When F6KNp (R-3m, rhombohedral) is calculated with r2SCAN+U, the magnetisation is 0.11 T. We ran GGA-PBEsol on Hg substituting for Ga in LaCu2Ga3 (P6/mmm) (1 in 18) and found that its density of states within about 0.4 eV of the Fermi level is 0.328 states/eV per atom. When Al2Co2Mn2NiRh (P-4m2, tetragonal) is calculated with r²SCAN, the unscreened plasma energy of free electrons is 3.69 eV, the least unscreened plasma energy over polarisations is 3.63 eV, the lowest plasmon is 16.81 eV, the sunlight absorbed by an opaque piece is 49 %, the daylight through a 10 nm film is 20 % and the width of hyperbolic range is 0.00 eV. When Mn4P4Ti3 (Immm, orthorhombic) is calculated with r²SCAN, the largest spin moment within a sphere is 2.35 μB, the mean spin splitting in the top 1 eV of filled states is 0.081 eV, the mean spin splitting in the bottom 1 eV of empty states is 0.082 eV, the largest spin polarisation of a current is 9 % and the best other order less best altermagnet is 26 meV per magnetic atom. We ran DFT-LDA on Mo3Si4Y2 (P21/c, monoclinic) and found that its density is 6.62 g/cm³, its energy above competing phases is -75 meV/atom and its states at Fermi level is 0.39 per eV per atom. We ran r²SCAN on O11Ti4Y2 (C2/c, monoclinic) and found that its field gradient Vzz (Y) is -4.00 ×10²¹ V/m² and its field gradient's asymmetry (Y) is 0.80. When Cs2KGaP2 (Ibam) is calculated with r2SCAN+rVV10, the hole mass (along c) is 0.88 m_e, the hole mass (along a) is 1.2 m_e and the hole mass (along b) is 2.7 m_e. When Se(P)–Zn(In) in cubic indium phosphide (F-43m, cubic) is calculated with HSE (remark: shallow levels aren't counted), the only stable charge is 0 e. When rhombohedral Th3N4(0001) with an orthorhombic GeSe(100) overlayer is calculated with r2SCAN+rVV10 with HSE06 band edges, the valence offset (film less substrate) is 0.489 eV and the conduction offset (film less substrate) is -0.414 eV. When C2H10N2O8P2Zn2 (C2/c) is calculated with r2SCAN+rVV10, the elastic constant (C46) is -2.5 GPa. When Be2CdF8K (C2/m, monoclinic) is calculated with r²SCAN, the field gradient Vzz (K) is -0.68 ×10²¹ V/m², the field gradient's asymmetry (K) is 0.07, the quadrupole coupling size (K) is 0.995 MHz, the highest NQR line (K) is 0.498 MHz, the field gradient Vzz (Cd) is 8.29 ×10²¹ V/m² and the field gradient's asymmetry (Cd) is 0.14. We ran r2SCAN+rVV10 with HSE06 band edges on Te(i) in Mg3Se2Te (Cc, monoclinic) (in the growth that favours it most) and found that its formation energy with Fermi level in mid gap is 2.28 eV.